Calculated properties

Fr₃CuAg₂Sb₂ (C2/m)
functional: DFT-r2SCAN
unit cell volume: 616.8 Å³
number of atoms in the cell: 16

Yb₃Ag₂HgGe₃ (Ima2)
functional: SevenNet-l3i5 (machine-learned potential)
unit-cell volume: 791.3 Å³
number of formula units Z: 4

ZnSb (R3̄m)
functional: r²SCAN+D4
unit cell volume (hexagonal axes, 12 atoms): 331.0 Å³
volume per atom: 27.58 Å³

Cu3Zn2O5 (R-3m)
functional: MACE-MPA-0 (machine-learned potential)
cell volume V (hexagonal axes): 296.3 Å³
number of formula units Z: 3

scheelite LuVO₄
functional: SevenNet-0+D3(BJ) (machine-learned potential)
unit cell volume (24 atoms): 272.4 Å³
volume per atom: 11.35 Å³

Ti₂CO (P4/mmm)
functional: LAK
conventional cell volume: 40.64 Å³
number of formula units Z: 1
volume per atom: 10.16 Å³

YTi₃Al₈ (R3m)
functional: DFT-PBEsol
unit cell volume (hexagonal axes, Z = 3): 603.8 Å³
volume per atom: 16.77 Å³

CaHgO2 (R-3m)
functional: DFT-HSE06
unit cell volume (hexagonal axes): 211.5 Å³
number of atoms in the cell: 12